Ac2 Lu1 O7 Sb1 (Imma) / r2SCAN+SOC / electronic band gap at the r2SCAN+SOC level 2.76 eV
Rb1 Se4 Te1 Tl1 (Cm) / r2SCAN+SOC / electronic band gap at the r2SCAN+SOC level 0.87 eV
(H3O)C2O2Cl3·5H2O (P-1) / r2SCAN+SOC / electronic band gap at the r2SCAN+SOC level 4.94 eV
NiGeSe3 (C2/m) / r2SCAN+SOC / electronic band gap at the r2SCAN+SOC level 0.79 eV
TiC5H5Cl3 (P2_1/m) / r2SCAN+SOC / electronic band gap at the r2SCAN+SOC level 2.80 eV
Ga1 Sc1 Se5 Sr2 (Cmc2_1) / r2SCAN+SOC / electronic band gap at the r2SCAN+SOC level 1.64 eV